{"formula": "Cs₃CrO₄Cl", "sg": "I4/mcm", "xc": "r²SCAN", "remark": "the crystal is unstable", "energy cost of O₂ loss [eV per molecule]": 4.63}
{"formula": "Sr₄Fe₄O₁₁", "sg": "Cmmm", "xc": "r2SCAN+U", "energy cost of O₂ loss [eV per molecule]": 1.58, "relative mass loss Δm/m0 for the first O₂ release step [%]": 2.1}